GeI2NdPr [No. 156] by r²SCAN+rVV10 => electron mass m* in the basal (ab) plane 0.21 m_0, effective electron mass in the c direction 1.2 m_0
ordered CdTe0.75Se0.25 [No. 25] by ensemble Monte Carlo (on r²SCAN's valleys corrected by HSE06) => average electron velocity over the first 50 nm at 100 kV/cm 3.99 10⁷ cm/s, electron drift velocity under an applied field of 100 kV/cm 0.51 10⁷ cm/s
RbKAgBi [Amm2] by r²SCAN shifted to the HSE06 gap+SOC => calculated blueshift of the absorption onset from the bandgap 0.37 eV, direct optical absorption onset E_onset at 10 μm⁻¹ 1.82 eV, direct contribution to the absorption coefficient at 589 nm 29 per μm, ideal solar conversion efficiency of a 0.5 micron thick PV cell without phonon-assisted absorption 22.4 %
Hg3Se2Te [Imm2] by PET-MAD-S 1.6 (machine-learned potential) => lowest optical-branch frequency at the BZ center (negative for an imaginary mode) 21.26 cm⁻¹
BeBr4NaRb [No. 11] by r²SCAN+rVV10 => splitting of the top two valence bands 0.16 eV
LaO3Pt [No. 11] by r²SCAN => ρλ along the worst axis 141 ×10⁻¹⁶ Ω m², transport spin polarisation -97 %
Ga2Ti2Y [No. 139] by r²SCAN => Drude plasma frequency 3.25 eV, root-mean-square Fermi velocity 3.22 ×10⁵ m/s, product of resistivity and mean free path 16.2 ×10⁻¹⁶ Ω m², lowest free-carrier plasma energy 2.71 eV, ωp,max 3.49 eV, ρ0λ along the best axis 13.9 ×10⁻¹⁶ Ω m²
As3BaPd5 [No. 63] by r²SCAN => number of electrons in occupied 4p states per As atom 3.7, centroid of the occupied As 4p PDOS (EF = 0) -4.08 eV
CaGa2Ir2Mg [No. 164] by r²SCAN => minimum iridium–gallium bond distance d_min 2.50 Å, minimum magnesium–iridium bond distance d_min 2.71 Å, minimum calcium–gallium bond distance d_min 3.15 Å
Al2GeTe [No. 122] by r²SCAN => bulk elastic modulus 56 GPa
CuFeO2 [No. 166] by r²SCAN+U => formation energy -1.3 eV/atom [experiment: CuFeO2 (hexagonal): formation enthalpy = -513 kJ/mol (298 K)]
Au2Ca2GaMg3 [No. 8], neutral V_Mg center (next to 3 Au, 5 Ca and 4 Mg), 48-atom supercell by HSEsol => near-Fermi-level density of states (DOS, window half-width ≈ 0.4 eV) 0.408 states/eV per atom